First-principles data

compound & space group & method & result \\
\hline
Y4Ga2O & P21/m & DFT-PBEsol & conventional cell volume 329.8 Å³; number of atoms in the cell 14; volume per atom 23.56 Å³ \\
trigonal Nb2O9Pb3Ti & P-3m1 & GAM & conventional cell volume (Z = 1) 202.8 Å³; volume per atom 13.52 Å³ \\
orthopyroxene GeMgO3 & - & CAM-B3LYP & conventional cell volume (80 atoms) 901.4 Å³ \\
Ruddlesden-Popper Ba2ZrO4 & I4/mmm & PET-OMAD-S+D3(BJ) (machine-learned potential) & conventional cell volume 227.9 Å³; number of formula units Z 2 \\
trigonal Al2LaLuO6 & P-3m1 & SevenNet-0 (machine-learned potential) & conventional cell volume (10 atoms) 125.2 Å³ \\
rhombohedral AgPd4Sn & R3 & DFT-PBEsol & conventional cell volume (hexagonal axes, 18 atoms) 281.8 Å³ \\
monoclinic KSSe3SiY & P2_1 & DFT-HSE06 & conventional cell volume 386.4 Å³; number of atoms in the cell 14; volume per atom 27.60 Å³ \\
rhombohedral CoNi2Sc4 & R-3m & DFT-r2SCAN & conventional cell volume (hexagonal axes) 365.2 Å³; number of formula units Z 3 \\
orthorhombic Au2Cs3I & Immm & DFT-PBEsol & conventional cell volume 586.8 Å³; number of atoms in the cell 12; volume per atom 48.90 Å³ \\
HfZrS4 & Imma & DFT-PBE & conventional cell volume 567.1 Å³; number of formula units Z 4 \\
orthorhombic CGeSi2 & Pmn2_1 & BEEF-vdW & conventional cell volume (Z = 2) 125.7 Å³; volume per atom 15.72 Å³ \\
Nb & Im-3m & DFT-r2SCAN & conventional cell volume 36.03 Å³; number of atoms in the cell 2 \\
monoclinic AsNaO5V & P2_1/c & DFT-r2SCAN & conventional cell volume 377.3 Å³; number of atoms in the cell 32 \\
MgZn2O3 & P3m1 & SevenNet-0 (machine-learned potential) & conventional cell volume 74.23 Å³; number of atoms in the cell 6 \\
CaNiPN & P4/nmm & DFT-PBEsol & conventional cell volume (Z = 2) 105.9 Å³; volume per atom 13.24 Å³ \\
tetragonal FePdPt & I4mm & DFT-r2SCAN & conventional cell volume 85.56 Å³; number of atoms in the cell 6 \\
La2Mg17 & R-3m & DFT-r2SCAN & conventional cell volume (hexagonal axes, 57 atoms) 1410 Å³ \\
Ti3WN2 & Imma & vdW-DF3-opt2 & conventional cell volume (24 atoms) 291.9 Å³ \\
Cu2CdSiO4 & I-4 & DFT-HSE06 & conventional cell volume (16 atoms) 186.1 Å³ \\
HfTi2C & Cmmm & DFT-PBEsol & conventional cell volume (8 atoms) 121.3 Å³ \\
tetragonal HfNbO8Si2 & P-4m2 & MACE-MPA-0 (machine-learned potential) & conventional cell volume 121.3 Å³; number of formula units Z 1; volume per atom 10.10 Å³ \\
orthorhombic F3Mn & P2_12_12_1 & r2SCAN+U & conventional cell volume (Z = 4) 200.3 Å³ \\
19H-SiC & P3m1 & PET-MAD-S 1.6+D3(BJ) (machine-learned potential) & conventional cell volume (38 atoms) 389.3 Å³ \\
monoclinic I2Pb3S2 & C2/m & SCAN+rVV10 & conventional cell volume (Z = 2) 479.5 Å³ \\
Ni2AsSe2 & P63/mmc & r2SCAN+D3(BJ) & conventional cell volume (10 atoms) 164.6 Å³ \\
tetragonal GaIn4N5 & I-4 & PET-OMat-S+D3(BJ) (machine-learned potential) & conventional cell volume (20 atoms) 296.2 Å³ \\
YAg2Zn2 & I4/mmm & DFT-r2SCAN & conventional cell volume 191.9 Å³; number of formula units Z 2 \\
cubic perovskite SrTaO3 & Pm-3m & DFT-PBE & conventional cell volume 67.20 Å³; number of atoms in the cell 5 \\
Na2NiSi11 & P42/mmc & DFT-HSE06 & conventional cell volume (Z = 4) 1063 Å³ \\
rhombohedral C4MoTi6V & R3m & HSE03+SOC & conventional cell volume (hexagonal axes) 450.8 Å³; number of atoms in the cell 36 \\
tetragonal SSiZr & P4/nmm & MACE-MPA-0 (machine-learned potential) & conventional cell volume 100.9 Å³; number of atoms in the cell 6 \\
cubic K4MnS12U3 & Im-3m & r2SCAN+rVV10 & conventional cell volume (Z = 2) 1038 Å³ \\